r2SCAN predicts that PuCo$_{2}$Si$_{2}$ in #139 has a reflectance (450 nm) of 48 %, a reflectance (550 nm) of 49 %, a reflectance (633 nm) of 55 % and a reflectance (650 nm) of 55 %.
r2SCAN gives Zr$_{3}$Cu$_{4}$Ge$_{4}$ in #71 a reflectance (450 nm) of 54 %, a reflectance (550 nm) of 50 %, a reflectance (633 nm) of 49 % and a reflectance (650 nm) of 49 %.
r2SCAN predicts that Zr3RhIr2Zn3 in P-62m has a reflectance (450 nm) of 54 %, a reflectance (550 nm) of 47 %, a reflectance (633 nm) of 46 % and a reflectance (650 nm) of 46 %.
r2SCAN gives LiCaPb in #187 a reflectance (450 nm) of 55 %, a reflectance (550 nm) of 51 %, a reflectance (633 nm) of 46 % and a reflectance (650 nm) of 46 %.
r2SCAN gives Tb$_{3}$Cu$_{4}$Si$_{4}$ in #71 a reflectance (450 nm) of 47 %, a reflectance (550 nm) of 45 %, a reflectance (633 nm) of 49 % and a reflectance (650 nm) of 50 %.
r2SCAN gives La$_{3}$Ni$_{2}$PdSn$_{3}$ in #189 a reflectance (450 nm) of 53 %, a reflectance (550 nm) of 53 %, a reflectance (633 nm) of 53 % and a reflectance (650 nm) of 54 %.
r2SCAN predicts that Ca$_{3}$Zn$_{4}$In$_{2}$ in #12 has a reflectance (450 nm) of 53 %, a reflectance (550 nm) of 63 %, a reflectance (633 nm) of 68 % and a reflectance (650 nm) of 70 %.
r2SCAN predicts that Sr4Pd2Ag5 in P2/m has a reflectance (450 nm) of 47 %, a reflectance (550 nm) of 53 %, a reflectance (633 nm) of 52 % and a reflectance (650 nm) of 52 %.
r2SCAN predicts that La$_{3}$YIr$_{8}$ in #160 has a reflectance (450 nm) of 56 %, a reflectance (550 nm) of 61 %, a reflectance (633 nm) of 72 % and a reflectance (650 nm) of 72 %.
r2SCAN predicts that Ta$_{2}$Zn$_{3}$Al in #194 has a reflectance (450 nm) of 50 %, a reflectance (550 nm) of 50 %, a reflectance (633 nm) of 50 % and a reflectance (650 nm) of 50 %.
r2SCAN predicts that Ti$_{8}$C$_{3}$As$_{2}$N$_{3}$ in #164 has a reflectance (450 nm) of 46 %, a reflectance (550 nm) of 51 %, a reflectance (633 nm) of 58 % and a reflectance (650 nm) of 58 %.
r2SCAN gives V3Mn4Al in Pmmm a reflectance (450 nm) of 49 %, a reflectance (550 nm) of 50 %, a reflectance (633 nm) of 52 % and a reflectance (650 nm) of 53 %.
r2SCAN gives Pd$_{8}$Ge$_{2}$Bi in #12 a reflectance (450 nm) of 51 %, a reflectance (550 nm) of 55 %, a reflectance (633 nm) of 58 % and a reflectance (650 nm) of 58 %.
r2SCAN predicts that Ba2In4Ga3Sn in P-4m2 has a reflectance (450 nm) of 63 %, a reflectance (550 nm) of 60 %, a reflectance (633 nm) of 60 % and a reflectance (650 nm) of 60 %.
r2SCAN gives Ti$_{5}$Si$_{3}$ in #193 a reflectance (450 nm) of 49 %, a reflectance (550 nm) of 56 %, a reflectance (633 nm) of 57 % and a reflectance (650 nm) of 57 %.
r2SCAN gives CaNi2Si3 in C2/m a reflectance (450 nm) of 47 %, a reflectance (550 nm) of 51 %, a reflectance (633 nm) of 51 % and a reflectance (650 nm) of 51 %.